Calculations on InGa2Te3 (C2/m, no. 12) with rev-vdW-DF2 yield a calculated minimum direct energy gap of 0.658 eV. Calculations on Rh4Ir2Pd (R-3m, no. 166) with DFT (r2SCAN) yield a ρλ along the worst axis of 7.09 ×10⁻¹⁶ Ω m². With DFT (r2SCAN), we obtain for Al2GeO4(OH)2 (C2/c, no. 15) an electron Fröhlich parameter α_e of 1.71, an E_b (electron polaron) of 163 meV, an electron polaron effective mass of 0.62 m₀ and an average longitudinal optical (LO) phonon energy of 93 meV. Calculations on In20Ge37Se43 glass with r²SCAN+rVV10 (remark: a learned potential made the glass) yield a density d of 5.30 g cm⁻³. Calculations on the (0001) surface of LaRh3 (R-3m) with RPBE yield a CO adsorption energy using the revised PBE functional of Hammer, Hansen and Nørskov of -2.204 eV. With DFT (r2SCAN), we obtain for ScTiRhPt (F-43m, no. 216) a density of states at the Fermi level of 0.95 per eV per atom. With r²SCAN+rVV10, we obtain for SrHCl(001) (P4/nmm) on Rb2HgO2(001) (I4/mmm) a work of interfacial separation of 0.203 J/m^2, a shortest nearest-neighbour distance across the interface of 3.34 angstrom and an interface dipole potential step ΔV of 0.620 eV. Calculations on Au6Zn (R-3m, no. 166) with DFT (r2SCAN) yield a real part ε_1 of the complex permittivity for 633 nm light of -15 and an imaginary permittivity ε″ at 633 nm of 2.2. With r²SCAN+rVV10, we obtain for LaBiS3 (P21/m) (at 600 K) a size of cubic forces relative to harmonic forces in per cent for classical thermal motion of 26, a Γ_4ph as a percentage of Γ_total for heat-carrying phonons of 14 and a coherence contribution to lattice thermal conductivity in percent of 27. Calculations on BaZnS2 (Pnma, no. 62) with DFT (r2SCAN) yield a ρ_calc of 4.45 g cm⁻³, a decomposition energy ΔE_d (compound minus competing phases) of 31 meV/atom and a cohesive energy of 4.03 eV atom⁻¹. With r²SCAN with HSE06 band edges, we obtain for a selenium vacancy (VSe) in RuAsSe (P2_1, no. 4) (site at 0.35 0.88 0.88, multiplicity 2, Wyckoff letter a) (remark: further charges may be stable) a (0/-) defect level above the top of the valence band of 1.25 eV, a (0/-) defect level below the bottom of the conduction band of 0.44 eV, a (-/2-) defect level above the top of the valence band of 1.29 eV and a (-/2-) defect level below the bottom of the conduction band of 0.40 eV. Calculations on Ca2ZnN2(001) (I4/mmm) on BN(100) (F-43m) with r²SCAN+rVV10 yield a work of interfacial separation of 4.53 J/m^2, a shortest nearest-neighbour distance across the interface of 1.46 angstrom and an interface dipole potential step ΔV of -4.34 eV. Calculations on the (111) surface of Nb3Co3C (Fd-3m) with DFT (r2SCAN) yield a ΔE_H* (r2SCAN) of -1.11 eV. Calculations on Cd2ZnSe3 (Imm2, no. 44) with r²SCAN+rVV10 yield an energy above the hull (EAH) of 8 meV/atom, a cohesive energy of 2.83 eV atom⁻¹ and a ρ_calc of 5.56 g cm⁻³. With hybrid DFT (HSE06), we obtain for a (010) slab of VRh5 (Cmmm, no. 65) (5.6 Å thick film) (remark: doubtful: it includes the strain energy of another functional's geometry) a surface formation energy of 2.3 J/m^2. Calculations on C3H12N12O3 (P-1, no. 2) with r²SCAN+rVV10 yield an energy offset between the first and second valence bands of 0.00 eV.